Calculated properties

Task: estimate the r2SCAN result for ZrBe13 [#226].
Answer: Zr 4d orbital occupancy per atom 2.8 and Zr 4d-band center vs. E_F (occupied states) -2.24 eV

Task: estimate the r2SCAN+rVV10 result for Ca6PoSe5 [#12].
Answer: Po 6p orbital occupancy per atom 5.4, Po 6p-band center vs. VBM (occupied states) -1.18 eV, Se 4p orbital occupancy per atom 5.4 and Se 4p-band center vs. VBM (occupied states) -1.88 eV

Q: What does r2SCAN+rVV10 give for RbTlSiTeSe2 [C2/m]?
A: The Rb 4p orbital occupancy per atom is 6.0, the Rb 4p-band center vs. VBM (occupied states) is -10.82 eV, the Tl 6s orbital occupancy per atom is 1.9, the Tl 6s-band center vs. VBM (occupied states) is -4.42 eV, the Tl 6p orbital occupancy per atom is 1.0 and the Si 3p orbital occupancy per atom is 2.4.